Calculated properties

[DFT (PBEsol)] HfNbO4 [I-4m2]: unit-cell volume (Z = 2) = 161.4 Å³
[DFT (PBEsol)] Sr2CoRuFe2Si4 [C222]: unit cell volume = 330.9 Å³, number of atoms in the cell = 20
[r²SCAN+rVV10] GeAsSe [P222_1]: unit-cell volume (Z = 4) = 312.8 Å³
[r²SCAN+rVV10] Sc2HfN3 [Immm]: unit cell volume = 136.4 Å³, number of atoms in the cell = 12
[BEEF-vdW] Nb4CN3 [P2/m]: cell volume (Z = 1) = 86.94 Å³, volume per atom = 10.87 Å³
[r2SCAN meta-GGA] Ca4MgS5 [I4/m]: unit-cell volume (Z = 2) = 441.0 Å³
[MACE-MPA-0 (machine-learned potential)] Cs3BO3 [P6_3/m]: cell volume = 424.8 Å³, number of atoms in the cell = 14
[r2SCAN meta-GGA] Fe5Pd7 [P4/mmm]: unit-cell volume = 167.2 Å³, number of formula units Z = 1